## ordered ZnTe<sub>0.5</sub>S<sub>0.5</sub> in P-4m2
Stillinger-Weber (force field) results
atomic volume: 24 Å³ per atom